Simulation summary

[r2SCAN] Ru3Sc5 in P6_3/mcm: mean Bader basin volume (Sc) = 12.0 Å³, mean Bader basin volume (Ru) = 30.2 Å³
[r2SCAN] Hg2MoO3(SeO3) in Pbcm: mean Bader basin volume (Hg) = 24.2 Å³, mean Bader basin volume (Mo) = 9.2 Å³, mean Bader basin volume (Se) = 16.1 Å³, mean Bader basin volume (O) = 14.0 Å³
[r²SCAN+U] Ba2Cr2CuF14Mg in C2/c: mean Bader basin volume (Ba) = 22.9 Å³, mean Bader basin volume (Cu) = 9.0 Å³, mean Bader basin volume (Mg) = 5.1 Å³, mean Bader basin volume (Cr) = 7.4 Å³, mean Bader basin volume (F) = 13.2 Å³
[r2SCAN] YMg2Ag in Cmcm: mean Bader basin volume (Y) = 20.6 Å³, mean Bader basin volume (Mg) = 12.7 Å³, mean Bader basin volume (Ag) = 45.3 Å³
[r²SCAN+U+rVV10] YFe2I8 in C2/m: mean Bader basin volume (Y) = 15.9 Å³, mean Bader basin volume (Fe) = 14.2 Å³, mean Bader basin volume (I) = 51.2 Å³
[r2SCAN] Mo5W7 in Cmmm: mean Bader basin volume (W) = 16.3 Å³, mean Bader basin volume (Mo) = 15.1 Å³
[r2SCAN] La10MgO30Ti7 in P3: mean Bader basin volume (La) = 17.4 Å³, mean Bader basin volume (Mg) = 4.3 Å³, mean Bader basin volume (Ti) = 6.8 Å³, mean Bader basin volume (O) = 12.2 Å³
[r²SCAN+rVV10] BaCuSb2 in Cmcm: mean Bader basin volume (Ba) = 27.3 Å³, mean Bader basin volume (Cu) = 16.6 Å³, mean Bader basin volume (Sb) = 32.9 Å³
[r2SCAN] CoGa3Ir2 in P4/mmm: mean Bader basin volume (Co) = 12.0 Å³, mean Bader basin volume (Ir) = 18.0 Å³, mean Bader basin volume (Ga) = 10.4 Å³
[r²SCAN+rVV10] AgCsHfSeTe2 in P2_1/m: mean Bader basin volume (Cs) = 37.3 Å³, mean Bader basin volume (Ag) = 21.1 Å³, mean Bader basin volume (Hf) = 14.3 Å³, mean Bader basin volume (Te) = 41.5 Å³, mean Bader basin volume (Se) = 31.6 Å³
[r2SCAN] BaO9PbSi3 in P-6c2: mean Bader basin volume (Ba) = 26.4 Å³, mean Bader basin volume (Pb) = 13.2 Å³, mean Bader basin volume (Si) = 2.8 Å³, mean Bader basin volume (O) = 16.8 Å³
[r2SCAN] Ta2V3Si4 in P21/c: mean Bader basin volume (Ta) = 14.6 Å³, mean Bader basin volume (V) = 10.1 Å³, mean Bader basin volume (Si) = 16.2 Å³
[r2SCAN] GaZr5 in Cmmm: mean Bader basin volume (Zr) = 20.8 Å³, mean Bader basin volume (Ga) = 25.1 Å³
[r²SCAN+U] GaLi2Ni3O8 in C2/m: mean Bader basin volume (Li) = 3.0 Å³, mean Bader basin volume (Ni) = 7.0 Å³, mean Bader basin volume (Ga) = 7.0 Å³, mean Bader basin volume (O) = 12.2 Å³
[r2SCAN] CCo17Y2 in C2/m: mean Bader basin volume (Y) = 13.9 Å³, mean Bader basin volume (Co) = 12.2 Å³, mean Bader basin volume (C) = 9.7 Å³
[r²SCAN+rVV10] PdSe4V in Cm: mean Bader basin volume (Pd) = 15.3 Å³, mean Bader basin volume (V) = 9.6 Å³, mean Bader basin volume (Se) = 25.8 Å³